Calculated properties

According to r²SCAN, a Mg2AuInS4(0 0 1) slab in Cm, No. 8 (remark: perhaps lowered by a distortion) has a surface energy of 0.4 J/m^2.
At the r²SCAN level, the (210) surface of SrSi2 in Pnma shows a surface energy of 0.5 J/m^2.
At the r²SCAN level, a (0 0 1) slab of MnSi (manganese monosilicide) in P21/c, No. 14 shows a surface energy of 1.4 J/m^2.
At the r²SCAN level, a B2 zirconium cobalt(1 1 0) slab in Pm-3m, No. 221 (top layer ZrCo, then ZrCo) shows a surface energy of 2.0 J/m^2.
At the r²SCAN level, a SrCuGe(10-11) slab in P-6m2, No. 187 shows a surface energy of 0.8 J/m^2.
At the HSE06 level, a NiAlGe(1 1 0) slab in F-43m, No. 216 (thickness t = 9.9 Å) (remark: doubtful: it includes the strain energy of another functional's geometry) shows a surface energy of 1.5 J/m^2.
At the r²SCAN level, a Ga2IrO6(10-10) slab in P321, No. 150 shows a surface energy of 1.4 J/m^2.
According to r²SCAN, a Mn3Sn2Ge(20-21) slab in P6/mmm, No. 191 has a surface energy of 1.1 J/m^2.
At the r²SCAN level, the (001) surface of Cu4TiTe4 in I-42m (ending in Cu over 2 Te) shows a surface energy of 0.5 J/m^2.
According to r²SCAN, a (2 0 -1) slab of AlBO3 (aluminum orthoborate) in C2/m, No. 12 has a surface energy of 0.2 J/m^2.
According to r2SCAN+U, an alpha-manganese sulfate(0 1 1) slab has a surface energy of 0.5 J/m^2.
At the r²SCAN level, a SrRuO4(2 1 3) slab in I41/a, No. 88 shows a surface energy of 0.6 J/m^2.